crystal  space group  functional  spin splitting ΔE_VB [meV]  valence-band spin-splitting coefficient α [eV Å]  SOC-induced conduction-band spin splitting [meV]  conduction-band spin-splitting coefficient α [eV Å]
Li4PbO4  Cmcm  r²SCAN with spin–orbit coupling  0.00  0.00  0.00  0.00
ScZnCsSe3  No. 63  r²SCAN with spin–orbit coupling  0.00  0.00  0.00  0.00